Simulation summary

crystal & symmetry & case & functional & remark & result \\
\hline
NaLuRuH6 & F-43m & - & LDA (VWN) & doubtful & harmonic average of the effective mass of holes over crystal directions 8.405 m0 \\
Sb2S2Te & R-3m & - & TM & doubtful & harmonic average of the effective mass of holes over crystal directions 0.480 m0 \\
Ba$_{2}$SnS$_{4}$ & Ama2 & - & r²SCAN-L & - & harmonic average of the effective mass of holes over crystal directions 0.915 m0 \\
ordered Mo$_{0.5}$W$_{0.5}$O$_{3}$ & P4mm & - & r2SCAN & doubtful & harmonic average of the effective mass of holes over crystal directions 1.599 m0 \\
KNaCu2TeSe & C2/m & - & PBEsol & doubtful: the gap is so narrow that the bands may be inverted & harmonic average of the effective mass of holes over crystal directions 0.121 m0 \\
In3AlP3Sb & Pm & - & mBJ & - & harmonic average of the effective mass of holes over crystal directions 0.225 m0 \\
Al2AsP & C222 & - & PBEsol & - & harmonic average of the effective mass of holes over crystal directions 0.290 m0; arithmetic mean of the Voigt and Reuss shear moduli 42.54 GPa; polycrystalline Young's modulus (Hill) 108.3 GPa; polycrystalline Poisson's ratio ν (Hill average) 0.273; empirically estimated Vickers hardness 6.423 GPa \\
tungstia (WO$_{3}$) & Pm$\bar{3}$m & at 20 GPa & HSE06 & doubtful & harmonic average of the effective mass of holes over crystal directions 1.497 m0 \\
AgAuCdSiS$_{4}$ & I$\bar{4}$ & - & mBJ & - & harmonic average of the effective mass of holes over crystal directions 1.125 m0 \\
NaHgSbTe$_{4}$ & I$\bar{4}$ & - & r2SCAN & doubtful & harmonic average of the effective mass of holes over crystal directions 0.960 m0 \\
Ge6TeSe2S3 & P1 & - & rev-vdW-DF2 & - & harmonic average of the effective mass of holes over crystal directions 0.199 m0; alloy formation enthalpy from the Cm parent compounds Ge$_{6}$TeSe$_{5}$ and Ge$_{6}$TeS$_{5}$ 3.531 meV atom⁻¹ \\
SrCaMgAs$_{2}$ & Cmc2$_{1}$ & - & PBEsol & - & harmonic average of the effective mass of holes over crystal directions 0.283 m0; arithmetic mean of the Voigt and Reuss shear moduli 28.91 GPa; polycrystalline Young's modulus (Hill) 70.89 GPa; highest phonon frequency at q = 0 for the cell used in the calculation 298.3 cm-1; polycrystalline Poisson's ratio ν (Hill average) 0.226; polycrystalline P-wave velocity 4.591 km s⁻¹ \\
C$_{16}$H$_{22}$O$_{8}$ & P$\bar{1}$ & at 3 GPa & r2SCAN & - & harmonic average of the effective mass of holes over crystal directions 2.039 m0 \\
ordered Cd$_{0.5}$Hg$_{0.25}$Mg$_{0.125}$Zn$_{0.125}$Te & P1 & - & AM05 & - & harmonic average of the effective mass of holes over crystal directions 0.139 m0 \\
Sr$_{2}$YBiO$_{2}$Te$_{3}$ & Cm & +1.2% isotropic strain within the (001) plane & PBEsol & - & harmonic average of the effective mass of holes over crystal directions 0.558 m0; strain energy 1.711 meV atom⁻¹; average in-plane normal stress (+ tensile, − compressive) 0.886 GPa \\
Sc2Ga3N5 & Imm2 & - & r2SCAN & - & harmonic average of the effective mass of holes over crystal directions 0.767 m0 \\